C₄H₁₀Cl₃N₂O₂U in No. 2
functional: r2SCAN+rVV10
nitrogen 2p occupation number per atom: 3.5
centre of gravity of the occupied N 2p states with respect to the top of the valence band: -6.17 eV
hydrogen 1s occupation number per atom: 0.5
centre of gravity of the occupied H 1s states with respect to the top of the valence band: -8.68 eV
uranium 6d occupation number per atom: 1.3
centre of gravity of the occupied U 6d states with respect to the top of the valence band: -5.95 eV

intermetallic Zr₂PtCu in No. 38
functional: r2SCAN
zirconium 4d occupation number per atom: 3.1
occupied Zr 4d band centre relative to EF: -2.36 eV
platinum 5d occupation number per atom: 8.8
occupied Pt 5d band centre relative to EF: -4.34 eV
copper 3d occupation number per atom: 9.6
occupied Cu 3d band centre relative to EF: -3.57 eV

potassium lanthanum hafnium telluride K₃La₃HfTe₈ in No. 166
functional: r2SCAN+rVV10
potassium 3p occupation number per atom: 6.0
centre of gravity of the occupied K 3p states with respect to the top of the valence band: -13.56 eV
lanthanum 5d occupation number per atom: 1.8
lanthanum 4f occupation number per atom: 0.2
centre of gravity of the occupied La 4f states with respect to the top of the valence band: -0.85 eV
hafnium 5d occupation number per atom: 2.6

strontium zinc indium nitride Sr₂ZnInN in No. 11
functional: r2SCAN+rVV10
nitrogen 2p occupation number per atom: 4.8
occupied N 2p band centre relative to EF: -2.19 eV